Crystal & Space group & Functional & Result \\
\hline
C8H16Ag2N8Pt & P-1 & r2SCAN+rVV10 & average Bader volume of Ag 25.0 Å^3; average Bader volume of Pt 19.3 Å^3; average Bader volume of C 10.1 Å^3; average Bader volume of N 16.6 Å^3; average Bader volume of H 4.7 Å^3 \\
Fe2Pd9Cu & P4/mmm & r²SCAN & average Bader volume of Fe 10.7 Å^3; average Bader volume of Pd 15.4 Å^3; average Bader volume of Cu 11.5 Å^3 \\
Zr6WGa2 & P-62m & r²SCAN & average Bader volume of Zr 17.7 Å^3; average Bader volume of W 29.8 Å^3; average Bader volume of Ga 26.1 Å^3 \\
Rb3MnBr7 & P4/mbm & r2SCAN+U+rVV10 & average Bader volume of Rb 29.6 Å^3; average Bader volume of Mn 9.6 Å^3; average Bader volume of Br 38.4 Å^3 \\
C4H6CuO6 & P21/c & r2SCAN+rVV10 & average Bader volume of Cu 9.4 Å^3; average Bader volume of H 4.3 Å^3; average Bader volume of C 6.3 Å^3; average Bader volume of O 14.7 Å^3 \\
C20H18N4 & P-1 & r2SCAN+rVV10 & average Bader volume of C 10.2 Å^3; average Bader volume of H 6.3 Å^3; average Bader volume of N 16.1 Å^3 \\
PtAuGa2 & C2/m & r²SCAN & average Bader volume of Pt 21.5 Å^3; average Bader volume of Au 22.6 Å^3; average Bader volume of Ga 13.7 Å^3 \\
K2MnNb6Cl18 & R-3 & r2SCAN+U & average Bader volume of K 22.5 Å^3; average Bader volume of Mn 12.0 Å^3; average Bader volume of Nb 13.8 Å^3; average Bader volume of Cl 26.9 Å^3 \\
La2Mn2Se5 & Ima2 & r2SCAN+rVV10 & average Bader volume of La 22.6 Å^3; average Bader volume of Mn 13.3 Å^3; average Bader volume of Se 33.2 Å^3 \\
Na6WP4 & P63mc & r²SCAN & average Bader volume of Na 10.3 Å^3; average Bader volume of W 17.8 Å^3; average Bader volume of P 43.5 Å^3 \\
Ba4Cu & Cmce & r2SCAN+rVV10 & average Bader volume of Ba 55.7 Å^3; average Bader volume of Cu 45.6 Å^3 \\
KNaCoBr4 & P21/m & r2SCAN+U+rVV10 & average Bader volume of K 22.0 Å^3; average Bader volume of Na 10.4 Å^3; average Bader volume of Co 13.5 Å^3; average Bader volume of Br 40.8 Å^3 \\
Cs3RbHg2Cl8 & P-3m1 & r2SCAN+rVV10 & average Bader volume of Cs 42.6 Å^3; average Bader volume of Rb 24.9 Å^3; average Bader volume of Hg 25.3 Å^3; average Bader volume of Cl 37.3 Å^3 \\
Fe2Ga2S5 & P63/mmc & r2SCAN+rVV10 & average Bader volume of Fe 10.3 Å^3 \\
La5RuAg4 & P4/mmm & r²SCAN & average Bader volume of La 24.1 Å^3; average Bader volume of Ru 27.2 Å^3; average Bader volume of Ag 29.6 Å^3 \\
Sc4Ag3In2 & C2/m & r²SCAN & average Bader volume of Sc 12.9 Å^3; average Bader volume of Ag 25.5 Å^3; average Bader volume of In 28.3 Å^3 \\